Calculated properties

crystal  symmetry  system  functional  result
BaPdP₂O₇  No. 15  -  the Bethe-Salpeter equation (on r2SCAN's bands)  binding energy of the lowest singlet exciton by the Bethe-Salpeter equation 2.495 eV; height of the first bright exciton above the lowest singlet 1860 meV; separation of the lowest singlet from the first that isn't dark 1670 meV; total oscillator strength of the first bright exciton 0.21 per nm³; best-polarised oscillator strength of the first bright exciton 0.6 per nm³; height of the lowest singlet exciton above the lowest triplet 872.2 meV
NZP (NaZr₂(PO₄)₃)  -  -  the Bethe-Salpeter equation (on r2SCAN's bands)  binding energy of the lowest singlet exciton by the Bethe-Salpeter equation 1.393 eV; height of the first bright exciton above the lowest singlet 292 meV; separation of the lowest singlet from the first that isn't dark 292 meV; total oscillator strength of the first bright exciton 0.12 per nm³; best-polarised oscillator strength of the first bright exciton 0.4 per nm³; height of the lowest singlet exciton above the lowest triplet 128.5 meV
CoO(OH)  No. 62  -  the Bethe-Salpeter equation (on r2SCAN's bands)  binding energy of the lowest singlet exciton by the Bethe-Salpeter equation 1.153 eV; height of the first bright exciton above the lowest singlet 844 meV; separation of the lowest singlet from the first that isn't dark 65 meV; total oscillator strength of the first bright exciton 0.47 per nm³; best-polarised oscillator strength of the first bright exciton 1.4 per nm³; height of the lowest singlet exciton above the lowest triplet 666.9 meV
Na3Au2InO4  I222  gap: G0W0  the Bethe-Salpeter equation (on r2SCAN's bands)  binding energy of the lowest singlet exciton by the Bethe-Salpeter equation 0.403 eV; separation of the lowest singlet from the first that isn't dark 0.000 meV; height of the lowest singlet exciton above the lowest triplet 146.0 meV